* CdZnGe₂P₄ (I4̄, No. 82), p-type conduction: HSE06 with spin–orbit coupling maximum PF/τ at 300 K 14 ×10¹⁰ W/(m K² s), maximum PF/τ at 600 K 43 ×10¹⁰ W/(m K² s), maximum PF/τ at 900 K 76 ×10¹⁰ W/(m K² s)
* LiGa (Fd-3m), electrons: HSE06 with spin–orbit coupling maximum PF/τ at 300 K 20 ×10¹⁰ W/(m K² s), maximum PF/τ at 600 K 59 ×10¹⁰ W/(m K² s), maximum PF/τ at 900 K 89 ×10¹⁰ W/(m K² s)